lithium gold iodide (LiAuI2) [R-3m] was studied in r²SCAN+rVV10, where its energy above the convex hull equals 104 meV atom⁻¹, its cohesive energy per atom equals 2.69 eV per atom, its calculated density equals 5.77 g cm⁻³ and its formation energy per atom including spin-orbit coupling equals -0.571 eV per atom.